Simulation summary

| Compound | Space group | Theory | Result |
|---|---|---|---|
| Co-Pd-Ni compound CoPd2Ni | Cmmm | GGA-PBEsol | unit cell volume (16 atoms) 202.2 Å³ |
| AgCd | Pm-3m | r2SCAN+rVV10 | unit cell volume 36.64 Å³; number of formula units Z 1 |
| KU2(PO4)3 | R-3c | r2SCAN+U | unit cell volume (hexagonal axes) 1831 Å³; number of formula units Z 6; volume per atom 16.95 Å³ |
| Hg8SeS3Te4 | C2 | MACE-MPA-0 (machine-learned potential) | unit cell volume 1039 Å³; number of formula units Z 2 |
| Sc-Pd-Ga compound ScPd6Ga2 | C2/m | r2SCAN+D3(BJ) | unit cell volume (Z = 2) 270.6 Å³ |
| Ru2ZnSb | Fm-3m | r²SCAN | unit cell volume 236.6 Å³; number of formula units Z 4 |
| silver bismuth telluride Ag5BiTe4 | Pmmn | r2SCAN+rVV10 | unit cell volume 518.0 Å³; number of atoms in the cell 20 |
| tetragonal perovskite SrHfO3 | - | SevenNet-0 (machine-learned potential) | unit cell volume 278.5 Å³; number of formula units Z 4; volume per atom 13.93 Å³ |
| Y2SeS2 | Fddd | r²SCAN | unit cell volume 2168 Å³; number of atoms in the cell 80 |
| BiGaTeO6 | P312 | PET-OMAD-S+D3(BJ) (machine-learned potential) | unit cell volume (Z = 1) 116.0 Å³ |
| ordered SnTe0.2Se0.8 | C2/m | r2SCAN+rVV10 | unit cell volume 554.8 Å³; number of atoms in the cell 20; volume per atom 27.74 Å³ |
| cesium platinum carbide Cs2PtC2 | P-3m1 | SCAN | unit cell volume 144.4 Å³; number of formula units Z 1 |
| Ta5CN4 | R-3m | GGA-PBEsol | unit cell volume (hexagonal axes) 317.7 Å³; number of formula units Z 3; volume per atom 10.59 Å³ |
| barium silver hafnium selenide BaAg2HfSe4 | I222 | r²SCAN | unit cell volume (Z = 2) 454.6 Å³ |
| hafnium vanadium oxide HfVO4 | P21/c | PET-OMat-S (machine-learned potential) | unit cell volume (12 atoms) 137.9 Å³; volume per atom 11.49 Å³ |
| Pt-Ag compound Pt5Ag | Pm | r²SCAN | unit cell volume 93.87 Å³; number of atoms in the cell 6 |
| Nb2Ta2CN3 | P3m1 | r2SCAN+SOC | unit cell volume 88.22 Å³; number of atoms in the cell 8 |
| lithium scandium bromide LiScBr4 | Pmc21 | r2SCAN+rVV10 | unit cell volume 317.9 Å³; number of formula units Z 2; volume per atom 26.49 Å³ |
| Te3Se5O18 | R3 | r2SCAN+D3(BJ) | unit cell volume (hexagonal axes, 78 atoms) 1002 Å³ |
| Hg5S4Se | Imm2 | Stillinger-Weber (force field) | unit cell volume 513.7 Å³; number of formula units Z 2; volume per atom 25.68 Å³ |
| NbRh2Hg | I4/mmm | r2SCAN+SOC | unit cell volume 127.1 Å³; number of atoms in the cell 8 |
| barium tin arsenide BaSnAs2 | I4/mcm | r2SCAN+rVV10 | unit cell volume (Z = 4) 449.8 Å³ |
| Y-Au-Zn compound Y3Au2Zn | P4/mmm | MACE-MPA-0 (machine-learned potential) | unit cell volume 140.1 Å³; number of formula units Z 1 |
| Bi3SbSi6S18 | P3 | PET-MAD-S 1.6 (machine-learned potential) | unit cell volume (28 atoms) 752.9 Å³; volume per atom 26.89 Å³ |
| Y4PS3 | Pm-3m | GGA-PBE | unit cell volume (8 atoms) 172.0 Å³ |
| A15 Fe | Pm-3n | HSE06 | unit cell volume 101.9 Å³; number of atoms in the cell 8; volume per atom 12.73 Å³ |
| C8H7N3O | P21/c | r2SCAN+rVV10 | unit cell volume 705.3 Å³; number of formula units Z 4; volume per atom 9.280 Å³ |
| Pb4FeSb6S14 | P21/c | r²SCAN | unit cell volume 1251 Å³; number of formula units Z 2 |
| tin zinc selenide SnZn4Se5 | I-4 | MACE-MPA-0 (machine-learned potential) | unit cell volume 529.7 Å³; number of formula units Z 2 |
| tetragonal perovskite KCrF3 | - | GGA-PBEsol | unit cell volume (Z = 4) 280.0 Å³ |
| ordered In0.5Ga0.5S | P-6m2 | PBE+D3(BJ) | unit cell volume (8 atoms) 191.1 Å³ |
| cadmium palladium fluoride CdPdF6 | R-3 | r²SCAN | unit cell volume (hexagonal axes, 24 atoms) 324.5 Å³ |